Simulation summary

According to PBEsol+DMFT at 600 K, paramagnetic, Ca$_{2}$CuNiN$_{2}$ (calcium copper nickel nitride) (P4$_{2}$/mnm) (double counting: following, kelvin: 600) has a paramagnetic DMFT band gap of 0.3 eV, a largest screened local moment along one axis from paramagnetic DMFT of 0.8 Bohr magnetons and a maximum DMFT instantaneous local moment √⟨m_z²⟩ of 1.07 Bohr magnetons.

According to PBEsol+DMFT at 600 K, paramagnetic, CrSeI (Pmmn) (double counting: following, kelvin: 600) has a paramagnetic DMFT band gap of 0.6 eV, a largest screened local moment along one axis from paramagnetic DMFT of 3.2 Bohr magnetons and a maximum DMFT instantaneous local moment √⟨m_z²⟩ of 3.44 Bohr magnetons.

According to PBEsol+DMFT at 600 K with a fixed double counting, paramagnetic, TiCrH$_{4}$ (titanium chromium hydride) (P4/mmm) (double counting: fixed, kelvin: 600) has a paramagnetic DMFT band gap of 0.0 eV, a DMFT mass renormalization of 3.0, a Sommerfeld constant per formula unit calculated within DMFT of 29.9 mJ/(mol K²), a DMFT persistent local moment of 1.7 Bohr magnetons and an instantaneous local moment from dynamical mean-field theory of 2.60 Bohr magnetons.

According to PBEsol+DMFT at 600 K with a fixed double counting, paramagnetic, Ti$_{3}$V$_{2}$Sn$_{3}$ intermetallic (P6$_{3}$/mcm) (double counting: fixed, kelvin: 600) has a paramagnetic DMFT band gap of 0.0 eV, a DMFT mass renormalization of 1.4, a Sommerfeld constant per formula unit calculated within DMFT of 36.9 mJ/(mol K²), a largest screened local moment along one axis from paramagnetic DMFT of 0.5 Bohr magnetons and a maximum DMFT instantaneous local moment √⟨m_z²⟩ of 2.03 Bohr magnetons.

According to PBEsol+DMFT at 600 K with a fixed double counting, paramagnetic, CoNiP (F-43m) (double counting: fixed, kelvin: 600) has a paramagnetic DMFT band gap of 0.0 eV, a DMFT mass renormalization of 1.3, a Sommerfeld constant per formula unit calculated within DMFT of 5.9 mJ/(mol K²), a largest screened local moment along one axis from paramagnetic DMFT of 0.1 Bohr magnetons and a maximum DMFT instantaneous local moment √⟨m_z²⟩ of 1.39 Bohr magnetons.

At the PBEsol+DMFT at 300 K with a fixed double counting, paramagnetic level, KNi$_{2}$TeSe (I4mm) (double counting: fixed, kelvin: 300) shows a paramagnetic DMFT band gap of 0.0 eV, a DMFT mass renormalization of 1.9, a Sommerfeld constant per formula unit calculated within DMFT of 27.6 mJ/(mol K²), a largest screened local moment along one axis from paramagnetic DMFT of 0.2 Bohr magnetons and a maximum DMFT instantaneous local moment √⟨m_z²⟩ of 1.04 Bohr magnetons.

According to PBEsol+DMFT at 600 K with a fixed double counting, paramagnetic, VMnFeAl intermetallic (F$\bar{4}$3m) (double counting: fixed, kelvin: 600) has a paramagnetic DMFT band gap of 0.0 eV, a DMFT mass renormalization of 2.0, a Sommerfeld constant per formula unit calculated within DMFT of 25.8 mJ/(mol K²), a largest screened local moment along one axis from paramagnetic DMFT of 1.2 Bohr magnetons and a maximum DMFT instantaneous local moment √⟨m_z²⟩ of 2.28 Bohr magnetons.

At the PBEsol+DMFT at 600 K with a fixed double counting, paramagnetic level, Mn$_{2}$NbSn intermetallic (Fm$\bar{3}$m) (double counting: fixed, kelvin: 600) shows a paramagnetic DMFT band gap of 0.0 eV, a DMFT mass renormalization of 4.4, a Sommerfeld constant per formula unit calculated within DMFT of 70.5 mJ/(mol K²), a largest screened local moment along one axis from paramagnetic DMFT of 2.2 Bohr magnetons and a maximum DMFT instantaneous local moment √⟨m_z²⟩ of 2.82 Bohr magnetons.